DFT results

wolframite-type MgWO4 (P2/c), at 600 K
functional: r2SCAN
lattice thermal conductivity κL in the a direction: 3.6 W/(m·K)
lattice thermal conductivity along the b axis: 2.7 W/(m·K)
c-axis phonon thermal conductivity kph: 5.0 W/(m·K)

GaSnMoO6 (P42nm), for T = 600 K
functional: r2SCAN+U
lattice thermal conductivity (kL): 6.9 W/(m·K)
isotopically pure κph: 6.9 W/(m·K)
κ_lat (grain size 100 nm): 5.3 W/(m·K)
thermal diffusivity of the lattice: 2.0 mm²/s
volumetric heat capacity at constant volume: 3.43 MJ/(m³ K)
heat-capacity-weighted anharmonic phonon linewidth as a percentage of frequency: 3.7

CsCr(CO3)2 (R-3), for T = 300 K
functional: r2SCAN+U
lattice thermal conductivity (kL): 3.3 W/(m·K)
isotopically pure κph: 3.3 W/(m·K)
κ_lat (grain size 100 nm): 2.7 W/(m·K)
thermal diffusivity of the lattice: 1.8 mm²/s
volumetric heat capacity at constant volume: 1.87 MJ/(m³ K)
heat-capacity-weighted anharmonic phonon linewidth as a percentage of frequency: 2.1

SrAl2SiO3N2 (P212121), for T = 300 K
functional: r2SCAN
lattice thermal conductivity κL in the a direction: 3.0 W/(m·K)
lattice thermal conductivity along the b axis: 3.1 W/(m·K)
c-axis phonon thermal conductivity kph: 2.2 W/(m·K)

MoO3 (Pc), for T = 600 K
functional: r2SCAN
lattice thermal conductivity κL in the a direction: 2.4 W/(m·K)
lattice thermal conductivity along the b axis: 2.8 W/(m·K)
c-axis phonon thermal conductivity kph: 2.8 W/(m·K)

SrGa2Te4 (Cccm), for T = 600 K
functional: r2SCAN+rVV10
lattice thermal conductivity (kL): 0.94 W/(m·K)
isotopically pure κph: 0.95 W/(m·K)
κ_lat (grain size 100 nm): 0.76 W/(m·K)
thermal diffusivity of the lattice: 0.75 mm²/s
volumetric heat capacity at constant volume: 1.25 MJ/(m³ K)
heat-capacity-weighted anharmonic phonon linewidth as a percentage of frequency: 3.3

ZnAlPSe (R3m), for T = 600 K
functional: r2SCAN
lattice thermal conductivity (kL): 11 W/(m·K)
isotopically pure κph: 11 W/(m·K)
κ_lat (grain size 100 nm): 6.4 W/(m·K)
thermal diffusivity of the lattice: 5.8 mm²/s
volumetric heat capacity at constant volume: 1.87 MJ/(m³ K)
heat-capacity-weighted anharmonic phonon linewidth as a percentage of frequency: 1.9

CsHoSiS4 (P212121), for T = 600 K
functional: r2SCAN+rVV10
lattice thermal conductivity κL in the a direction: 0.60 W/(m·K)
lattice thermal conductivity along the b axis: 0.83 W/(m·K)
c-axis phonon thermal conductivity kph: 0.31 W/(m·K)

CaAlO(BO3) (Ccc2), for T = 300 K
functional: r2SCAN
lattice thermal conductivity κL in the a direction: 3.7 W/(m·K)
lattice thermal conductivity along the b axis: 2.9 W/(m·K)
c-axis phonon thermal conductivity kph: 4.7 W/(m·K)

AlB2-type VB2 (P6/mmm), for T = 600 K
functional: r2SCAN
remark: metallic, and in good metals electrons carry most of the heat; by r2SCAN, their part is 91 W/(m K) at 300 K; the lattice part leaves out scattering by electrons, so may be too high
lattice thermal conductivity (kL): 41 W/(m·K)
isotopically pure κph: 42 W/(m·K)
κ_lat (grain size 100 nm): 22 W/(m·K)
thermal diffusivity of the lattice: 8.9 mm²/s
volumetric heat capacity at constant volume: 4.57 MJ/(m³ K)
heat-capacity-weighted anharmonic phonon linewidth as a percentage of frequency: 0.92

Na2SiO3 (Cmc21), for T = 600 K
functional: r2SCAN
lattice thermal conductivity κL in the a direction: 2.5 W/(m·K)
lattice thermal conductivity along the b axis: 2.6 W/(m·K)
c-axis phonon thermal conductivity kph: 4.0 W/(m·K)

YVSe4 (P-1), for T = 300 K
functional: r2SCAN+rVV10
lattice thermal conductivity κL in the a direction: 2.2 W/(m·K)
lattice thermal conductivity along the b axis: 1.7 W/(m·K)
c-axis phonon thermal conductivity kph: 0.74 W/(m·K)

L10 FePd, for T = 600 K
functional: r2SCAN
remark: metallic, and in good metals electrons carry most of the heat; by PBEsol, their part is 320 W/(m K) at 300 K; the lattice part leaves out scattering by electrons, so may be too high
lattice thermal conductivity (kL): 4.0 W/(m·K)
isotopically pure κph: 4.0 W/(m·K)
κ_lat (grain size 100 nm): 3.4 W/(m·K)
thermal diffusivity of the lattice: 1.3 mm²/s
volumetric heat capacity at constant volume: 2.98 MJ/(m³ K)
heat-capacity-weighted anharmonic phonon linewidth as a percentage of frequency: 4.9

Cu2Al2SeS3 (C2), at 300 K
functional: r2SCAN
lattice thermal conductivity κL in the a direction: 6.2 W/(m·K)
lattice thermal conductivity along the b axis: 5.7 W/(m·K)
c-axis phonon thermal conductivity kph: 6.1 W/(m·K)

SrLa2HfO6 (R3), at 300 K
functional: r2SCAN
lattice thermal conductivity (kL): 4.5 W/(m·K)
isotopically pure κph: 4.5 W/(m·K)
κ_lat (grain size 100 nm): 2.8 W/(m·K)
thermal diffusivity of the lattice: 2.1 mm²/s
volumetric heat capacity at constant volume: 2.19 MJ/(m³ K)
heat-capacity-weighted anharmonic phonon linewidth as a percentage of frequency: 3.0

CsYbS2 (R-3m), at 300 K
functional: r2SCAN+rVV10
lattice thermal conductivity (kL): 5.2 W/(m·K)
isotopically pure κph: 5.4 W/(m·K)
κ_lat (grain size 100 nm): 3.7 W/(m·K)
thermal diffusivity of the lattice: 3.7 mm²/s
volumetric heat capacity at constant volume: 1.41 MJ/(m³ K)
heat-capacity-weighted anharmonic phonon linewidth as a percentage of frequency: 0.95

LaMnO4 (P21/c), for T = 300 K
functional: r2SCAN+U
lattice thermal conductivity (kL): 2.1 W/(m·K)
isotopically pure κph: 2.1 W/(m·K)
κ_lat (grain size 100 nm): 1.8 W/(m·K)
thermal diffusivity of the lattice: 0.91 mm²/s
volumetric heat capacity at constant volume: 2.32 MJ/(m³ K)
heat-capacity-weighted anharmonic phonon linewidth as a percentage of frequency: 3.2

Bi2SnTe4 (R-3m), for T = 300 K
functional: r2SCAN+rVV10
lattice thermal conductivity (kL): 1.2 W/(m·K)
isotopically pure κph: 1.2 W/(m·K)
κ_lat (grain size 100 nm): 0.93 W/(m·K)
thermal diffusivity of the lattice: 0.97 mm²/s
volumetric heat capacity at constant volume: 1.20 MJ/(m³ K)
heat-capacity-weighted anharmonic phonon linewidth as a percentage of frequency: 3.0

Cd2FeGeO4 (P1), for T = 300 K
functional: r2SCAN+U
lattice thermal conductivity (kL): 1.2 W/(m·K)
isotopically pure κph: 1.2 W/(m·K)
κ_lat (grain size 100 nm): 1.1 W/(m·K)
thermal diffusivity of the lattice: 0.48 mm²/s
volumetric heat capacity at constant volume: 2.51 MJ/(m³ K)
heat-capacity-weighted anharmonic phonon linewidth as a percentage of frequency: 7.3

BiMnO(AsO4) (P-1), at 600 K
functional: r2SCAN+U
lattice thermal conductivity κL in the a direction: 1.7 W/(m·K)
lattice thermal conductivity along the b axis: 1.7 W/(m·K)
c-axis phonon thermal conductivity kph: 1.5 W/(m·K)

SrSO4 (P21/c), for T = 600 K
functional: r2SCAN
lattice thermal conductivity (kL): 1.1 W/(m·K)
isotopically pure κph: 1.1 W/(m·K)
volumetric heat capacity at constant volume: 2.69 MJ/(m³ K)

alpha-MnSO4, for T = 600 K
functional: r2SCAN+U
lattice thermal conductivity (kL): 2.1 W/(m·K)
isotopically pure κph: 2.1 W/(m·K)
κ_lat (grain size 100 nm): 1.9 W/(m·K)
thermal diffusivity of the lattice: 0.71 mm²/s
volumetric heat capacity at constant volume: 2.94 MJ/(m³ K)
heat-capacity-weighted anharmonic phonon linewidth as a percentage of frequency: 6.2

Sr2BiAlS5 (Cmc21), at 600 K
functional: r2SCAN
lattice thermal conductivity (kL): 0.83 W/(m·K)
isotopically pure κph: 0.83 W/(m·K)
κ_lat (grain size 100 nm): 0.75 W/(m·K)
thermal diffusivity of the lattice: 0.50 mm²/s
volumetric heat capacity at constant volume: 1.65 MJ/(m³ K)
heat-capacity-weighted anharmonic phonon linewidth as a percentage of frequency: 6.4